Calculated properties

Task: estimate the r2SCAN+rVV10 shifted to the HSE06 gap result for C₁₂H₁₂Ag₂N₈Zn (space group P-42₁c, No. 114).
Answer: ordinary index no at 589 nm (E ⊥ c) 1.82 and refractive index along the c axis at 589 nm 1.81

Q: What does r2SCAN shifted to the HSE06 gap give for SmPS (space group Pnma)?
A: The refractive index n along [100] at λ = 589 nm is 3.56, the n (E ∥ b, λ = 589 nm) is 3.70 and the refractive index along the c axis at 589 nm is 3.16.

Task: estimate the r2SCAN+rVV10 shifted to the HSE06 gap result for PtBr₃ (space group R-3, No. 148).
Answer: ordinary index no at 589 nm (E ⊥ c) 3.63 and refractive index along the c axis at 589 nm 4.12

Q: What does r2SCAN shifted to the HSE06 gap give for Rb₂CaPu₃O₁₂ (space group C2, No. 5)?
A: The 589 nm refractive index along an indicatrix axis inclined at 17° to a is 2.05, the n (E ∥ b, λ = 589 nm) is 2.26 and the principal refractive index at 589 nm (axis inclined 49° to c) is 2.35.

Q: What does r2SCAN+rVV10 shifted to the HSE06 gap give for TlAg₂TcCl₈ (space group P-1, No. 2)?
A: The principal refractive index at 589 nm (axis inclined 16° to c) is 2.22, the refractive index for 589 nm light polarised at an angle of 38° to the b-axis is 2.12 and the 589 nm refractive index along an indicatrix axis inclined at 11° to a is 2.62.

Task: estimate the r2SCAN+U shifted to the HSE06 gap result for FePO4 (space group Cmcm).
Answer: refractive index n along [100] at λ = 589 nm 1.89, n (E ∥ b, λ = 589 nm) 2.08 and refractive index along the c axis at 589 nm 1.95
When FePO4 (heterosite, Pnma) is measured, the refractive index is 1.86 (at 589 nm, least principal value, natural mineral, may contain Mn) and the refractive index is 1.89 (at 589 nm, middle principal value, natural mineral, may contain Mn).

Task: estimate the r2SCAN shifted to the HSE06 gap result for La₃NdO₄Se₃ (space group Amm2, No. 38).
Answer: refractive index n along [100] at λ = 589 nm 4.36, n (E ∥ b, λ = 589 nm) 2.39 and refractive index along the c axis at 589 nm 2.32

Q: What does r2SCAN+rVV10 shifted to the HSE06 gap give for Nb₆SI₉ (space group P-1, No. 2)?
A: The principal refractive index at 589 nm (axis inclined 60° to c) is 2.41, the principal refractive index at 589 nm (axis inclined 30° to c) is 2.61 and the 589 nm refractive index along an indicatrix axis inclined at 26° to a is 2.86.

Task: estimate the r2SCAN+rVV10 shifted to the HSE06 gap result for C₂H₁₃NO₁₂Se₂U (space group P-1, No. 2).
Answer: refractive index n along [100] at λ = 589 nm 1.65, refractive index along the c axis at 589 nm 1.67 and index of refraction at 589 nm for polarization perpendicular to the ac-plane 1.70

Q: What does r2SCAN+rVV10 shifted to the HSE06 gap give for GaI2 (space group R3c)?
A: The ordinary index no at 589 nm (E ⊥ c) is 2.36 and the refractive index along the c axis at 589 nm is 2.41.

Task: estimate the r2SCAN+rVV10 shifted to the HSE06 gap result for C₆H₁₆FeN₂O₆P₂ (space group P-1, No. 2).
Answer: 589 nm refractive index along an indicatrix axis inclined at 41° to a 1.73, principal refractive index at 589 nm (axis inclined 25° to c) 1.93 and refractive index for 589 nm light polarised at an angle of 32° to the b-axis 2.23

Q: What does r2SCAN+U+rVV10 shifted to the HSE06 gap give for KCo₂SbCl₈ (space group R-3, No. 148)?
A: The ordinary index no at 589 nm (E ⊥ c) is 1.99 and the refractive index along the c axis at 589 nm is 2.02.

Q: What does r2SCAN+rVV10 shifted to the HSE06 gap give for Na2NpSbSe4 (space group P2/m)?
A: The principal refractive index at 589 nm (axis nearly normal to the ab plane) is 2.84, the 589 nm refractive index along an indicatrix axis inclined at 7° to a is 3.18 and the n (E ∥ b, λ = 589 nm) is 3.59.

Task: estimate the r2SCAN shifted to the HSE06 gap result for Ta₃O₆N (space group Cm, No. 8).
Answer: n (E ∥ b, λ = 589 nm) 2.26, principal refractive index at 589 nm (axis inclined 46° to c) 2.26 and 589 nm refractive index along an indicatrix axis inclined at 16° to a 2.29

Q: What does r2SCAN+rVV10 shifted to the HSE06 gap give for ordered Mg₀.₅Zn₀.₅Br₂ (space group C2/m, No. 12)?
A: The refractive index at 589 nm normal to the bc plane is 1.95, the refractive index along the c axis at 589 nm is 1.99 and the n (E ∥ b, λ = 589 nm) is 1.99.

Q: What does r2SCAN shifted to the HSE06 gap give for chalcopyrite AgAlSe₂?
A: The ordinary index no at 589 nm (E ⊥ c) is 2.61 and the refractive index along the c axis at 589 nm is 2.57.
In the lab, it shows a refractive index of 2.47 (chalcopyrite).

Task: estimate the r2SCAN+U+rVV10 shifted to the HSE06 gap result for Rb4MnBr7 (space group C2/m).
Answer: principal refractive index at 589 nm (axis inclined 21° to c) 0.93, n (E ∥ b, λ = 589 nm) 1.59 and 589 nm refractive index along an indicatrix axis inclined at 11° to a 1.97

Q: What does r2SCAN+rVV10 shifted to the HSE06 gap give for Fr₂(OH)Br (space group P2₁/m, No. 11)?
A: The 589 nm refractive index along an indicatrix axis inclined at 30° to a is 1.70, the n (E ∥ b, λ = 589 nm) is 1.70 and the principal refractive index at 589 nm (axis inclined 11° to c) is 1.72.

Task: estimate the r2SCAN+rVV10 shifted to the HSE06 gap result for GdO(IO₃) (space group Pca2₁, No. 29).
Answer: refractive index n along [100] at λ = 589 nm 2.18, n (E ∥ b, λ = 589 nm) 2.12 and refractive index along the c axis at 589 nm 2.16

Task: estimate the r2SCAN shifted to the HSE06 gap result for NaTbSi₂O₆ (space group P2₁/c, No. 14).
Answer: principal refractive index at 589 nm (axis inclined 6° to c) 1.62, n (E ∥ b, λ = 589 nm) 1.63 and 589 nm index of refraction with vibration direction approximately normal to (100) 1.65

Task: estimate the r2SCAN+rVV10 shifted to the HSE06 gap result for Sn2TeS (space group Pmc21).
Answer: refractive index n along [100] at λ = 589 nm 5.54, n (E ∥ b, λ = 589 nm) 6.01 and refractive index along the c axis at 589 nm 4.39

Task: estimate the r2SCAN shifted to the HSE06 gap result for Y₂(SeO₃)₃ (space group P-1, No. 2).
Answer: refractive index for 589 nm light polarised at an angle of 23° to the b-axis 1.80, 589 nm refractive index along an indicatrix axis inclined at 15° to a 1.85 and principal refractive index at 589 nm (axis inclined 43° to c) 1.94

Q: What does r2SCAN+rVV10 shifted to the HSE06 gap give for Rb₂TiI₄Br₂ (space group C2/m, No. 12)?
A: The 589 nm refractive index along an indicatrix axis inclined at 34° to a is 2.90, the principal refractive index at 589 nm (axis inclined 27° to c) is 3.07 and the n (E ∥ b, λ = 589 nm) is 4.09.

Task: estimate the r2SCAN+rVV10 shifted to the HSE06 gap result for K₂Se₅ (space group P2₁2₁2₁, No. 19).
Answer: refractive index n along [100] at λ = 589 nm 3.11, n (E ∥ b, λ = 589 nm) 3.33 and refractive index along the c axis at 589 nm 3.25

Q: What does r2SCAN shifted to the HSE06 gap give for Ba₂Cu₂O₃ (space group C2/m, No. 12)?
A: The refractive index n for 589 nm light polarised normal to (001) is 2.02, the n (E ∥ b, λ = 589 nm) is 2.04 and the refractive index n along [100] at λ = 589 nm is 2.06.

Task: estimate the r2SCAN shifted to the HSE06 gap result for Nd3MnAlS7 (space group P63).
Answer: ordinary index no at 589 nm (E ⊥ c) 2.60 and refractive index along the c axis at 589 nm 2.63

Task: estimate the r2SCAN shifted to the HSE06 gap result for β-Na₂U₂O₇.
Answer: n (E ∥ b, λ = 589 nm) 1.99, 589 nm refractive index along an indicatrix axis inclined at 53° to a 2.02 and principal refractive index at 589 nm (axis inclined 31° to c) 2.03

Q: What does r2SCAN shifted to the HSE06 gap give for LaCeS₂F₂ (space group P4mm, No. 99)?
A: The ordinary index no at 589 nm (E ⊥ c) is 2.37 and the refractive index along the c axis at 589 nm is 2.14.

Task: estimate the r2SCAN+U shifted to the HSE06 gap result for orthorhombic Pr₂NiO₄ (space group Cmce, No. 64).
Answer: refractive index n along [100] at λ = 589 nm 2.13, n (E ∥ b, λ = 589 nm) 2.23 and refractive index along the c axis at 589 nm 2.17

Q: What does r2SCAN shifted to the HSE06 gap give for NaLiU₂S₅ (space group I4/m, No. 87)?
A: The ordinary index no at 589 nm (E ⊥ c) is 3.06 and the refractive index along the c axis at 589 nm is 2.52.

Task: estimate the r2SCAN shifted to the HSE06 gap result for LiZr(CO₃)(PO₄) (space group P2₁, No. 4).
Answer: n (E ∥ b, λ = 589 nm) 1.57, refractive index at 589 nm normal to the bc plane 1.59 and refractive index along the c axis at 589 nm 1.61

Q: What does r2SCAN+rVV10 shifted to the HSE06 gap give for MgInF₃ (space group C2/m, No. 12)?
A: The principal refractive index at 589 nm (axis inclined 36° to c) is 1.76, the 589 nm refractive index along an indicatrix axis inclined at 51° to a is 2.20 and the n (E ∥ b, λ = 589 nm) is 2.34.